Simulation summary

- Pd4Li3 [R-3]: r²SCAN+rVV10 net magnetic moment 0.00 μB per formula unit
- sulvanite-type Cu3TaSe4 [P-43m]: r2SCAN magnetic moment per formula unit 0.00 μB
- NbNi3O6 [P-3m1]: r²SCAN+U (remark: the magnetic order is undecided) magnetic moment 0.00 μB/formula unit
- CuCsFr2F6 [Fm-3m]: PBEsol (remark: another spin order may be lower) M_tot per f.u. 2.0 μB
- BaSiO3 [P212121]: HSE06 net moment per formula unit 0.00 μB
- AuPt3UTh [P-4m2]: r2SCAN total magnetic moment 0.00 μB per formula unit
- La2AgRbSe4 [R-3m]: r²SCAN+rVV10 net moment 0.00 μB/formula unit
- tetragonal TiBaO3 [P4mm]: r²SCAN+rVV10 total spin moment 0.00 μB/formula unit